DFT results

Compound, Space group, Method, Remark, Result
Mn2GeSi4O12, "C2, #5", r2SCAN+U+rVV10, -, conventional cell volume (38 atoms) 416.5 Å³; volume per atom 10.96 Å³
Gd4C2Cl5, "Immm, #71", r2SCAN+rVV10, -, volume of the unit cell (Z = 2) 471.0 Å³; volume per atom 21.41 Å³
AsSI, "P21/c, #14", r2SCAN+rVV10, -, unit cell volume (Z = 4) 349.6 Å³
Hf3Cr2Ga6 intermetallic, "Pmmn, #59", r2SCAN meta-GGA, -, cell volume (Z = 2) 366.5 Å³
InCl, P4/nmm, r2SCAN+rVV10, -, volume of the conventional unit cell (4 atoms) 116.8 Å³
Na2Mg2NiGa4Al18Ti2O41, R3m, r2SCAN meta-GGA, -, cell volume V (hexagonal axes) 2100 Å³; number of formula units Z 3
Ni6Cu5Si, Cmmm, r2SCAN meta-GGA, -, volume of the conventional unit cell (Z = 2) 259.7 Å³
TcAl4, Cm, r2SCAN meta-GGA, -, volume of the unit cell 452.7 Å³; number of atoms in the cell 30; volume per atom 15.09 Å³
In4P2AsSb, "P3m1, #156", PBEsol+D3, -, unit cell volume 226.5 Å³; number of formula units Z 1
indium gallium arsenide In4GaAs5, "R3m, #160", MACE-MPA-0 (machine-learned potential), -, unit cell volume (hexagonal axes) 858.1 Å³; number of formula units Z 3
Cs2ZnGeCl6, "Fm-3m, #225", optB86b-vdW+U, -, conventional cell volume 1067 Å³; number of formula units Z 4
lutetium mercury selenide Lu2HgSe4, "Fd-3m, #227", r2SCAN+rVV10, -, conventional cell volume (Z = 8) 1530 Å³
Zr5Al2SiN, "Cc, #9", r2SCAN meta-GGA, -, unit cell volume (Z = 4) 645.5 Å³
Ir5Sn7, I4mm, r2SCAN meta-GGA, -, volume of the conventional unit cell (Z = 2) 478.3 Å³
strontium lead antimonide SrPbSb2, "P4/mmm, #123", DFT (PBEsol), -, volume of the conventional unit cell 115.8 Å³; number of formula units Z 1
RbCuCrF6, C2, r2SCAN+rVV10, -, volume of the unit cell (Z = 8) 1012 Å³
AgInSTe, "Cc, #9", r2SCAN+SOC, -, volume of the unit cell (16 atoms) 463.2 Å³
Cu2Ga2STe3, "C2, #5", HSE06 hybrid DFT, -, conventional cell volume (16 atoms) 403.6 Å³
Ir8GeSi7, "Cm, #8", DFT (PBEsol), -, unit cell volume 455.2 Å³; number of atoms in the cell 32
AlCN2, "P63/mmc, #194", PET-OMAD-S (machine-learned potential), -, conventional cell volume (Z = 2) 70.95 Å³
mercury arsenide HgAs2, "P-3m1, #164", r2SCAN+D4, -, unit cell volume 82.11 Å³; number of formula units Z 1; volume per atom 27.37 Å³
palladium silicide PdSi2, "Fm-3m, #225", OFR2, -, unit cell volume 190.9 Å³; number of formula units Z 4
NaLiMg4In2Se8, Pm, r2SCAN meta-GGA, -, volume of the conventional unit cell (16 atoms) 435.2 Å³
calcium silicide Ca2Si, "P4/nmm, #129", r2SCAN meta-GGA, -, unit cell volume 173.2 Å³; number of atoms in the cell 6
Fe2IrNi, P2/m, SevenNet-l3i5 (machine-learned potential), not the ground state, unit cell volume (Z = 1) 48.09 Å³
CsRbCd2As2, P4mm, HSE06 hybrid DFT, -, volume of the unit cell 187.9 Å³; number of atoms in the cell 6
lead zirconium niobium oxide Pb2ZrNbO6, "P4/mmm, #123", DFT (PBEsol), -, cell volume V 137.0 Å³; number of atoms in the cell 10
Cu2AlInSe4, I-4, r2SCAN meta-GGA, -, unit-cell volume 368.9 Å³; number of atoms in the cell 16
SrPd2Ga intermetallic, "R-3m, #166", HSE06 hybrid DFT, -, cell volume V (hexagonal axes) 266.0 Å³; number of atoms in the cell 12
Sr3CaS4, Cmmm, DFT-LDA, -, unit cell volume (16 atoms) 396.8 Å³; volume per atom 24.80 Å³
barium iridium rhodium oxide BaIrRhO6, "P312, #149", DFT-LDA, -, volume of the unit cell 128.0 Å³; number of formula units Z 1; volume per atom 14.22 Å³
Nb2AsP, "Imm2, #44", DFT (PBE), -, volume of the conventional unit cell 134.6 Å³; number of formula units Z 2